compound	symmetry	system	functional	remark	result
Y2ZrAs3	I4/mmm	-	PET-OMat-S (machine-learned potential)	-	elastic constant C44 35.31 GPa; Poisson's ratio (Hill average) 0.248; longitudinal speed of sound in a polycrystal 5.133 km/s; transverse speed of sound in a polycrystal 2.970 km/s; elastic Debye temperature 344.8 K
CaNiBN	P4/nmm, tetragonal	double counting: fixed, bands: r2scan, kelvin: 600	r²SCAN+DMFT at 600 K with a fixed double counting, paramagnetic	-	paramagnet's gap by DMFT 0.0 eV; mass enhancement by DMFT 1.06; electronic heat capacity coefficient γ by DMFT, per formula unit 1.1 mJ/(mol K²); paramagnet's largest lasting local moment along one axis by DMFT 0.00 μB; largest instantaneous local moment along one axis by DMFT 0.981 μB
PtCu5Au4	P4/mmm, tetragonal	-	DFT-r2SCAN	-	resistivity times mean free path along worst axis 11.7 ×10⁻¹⁶ Ω m²
Pb2Sn2SSe3	P4mm, tetragonal	-	PET-OMAD-S (machine-learned potential)	without LO-TO splitting	top optical phonon 162 cm-1
β-MoTe2(001) on top of PdGe(111)	-	-	r²SCAN+rVV10	-	work of separation 1.11 J/m²; shortest distance across 2.65 Å; contact potential 0.14 eV
yttrium thiophosphate	I4_1/acd, tetragonal	F-on-S substitution, 32g site at (0.09, 0.11, 0.0)	DD-RSH-CAM	-	transition level above valence band (+1/-1) 2.22 eV; transition level below conduction band (+1/-1) 1.53 eV
DyFe2Si2	I4/mmm, tetragonal	-	DFT-r2SCAN	4f moments left out	log moment slope with log volume 0.71; hydrostatic bulk modulus 129 GPa
Ti4AlCO2	P63/mmc	-	DFT-r2SCAN	-	absorption of a small sphere in water (400 to 700 nm) 20 μm²/μm³; absorption of a small sphere in water (700 to 1350 nm) 6.1 μm²/μm³